With DFT (r2SCAN), we obtain for v_V^{0} in VTa2N3 (P-6m2, hexagonal) (24-atom cell, from the pure elements) a ΔEf of 4.3 eV.
With DFT (r2SCAN), we obtain for V_Cu^{0} in InCu2S3 (Fdd2, orthorhombic) (Cu-rich) a ΔEf of 1.5 eV.
With r2SCAN+rVV10+SOC, we obtain for v_C^{0} (next to 3 Hf and 3 Ta) in VTa3Hf2C6 (C2/m, monoclinic) (36-atom cell, from the pure elements) (remark: doubtful: it includes the strain energy of another functional's geometry) a ΔEf of 1.1 eV.
Calculations on Ga_Ge^{0} in GaYGe (P3m1, trigonal) (24-atom cell, from the pure elements) with optB88-vdW (remark: doubtful: it includes the strain energy of another functional's geometry) yield a ΔEf of -0.2 eV.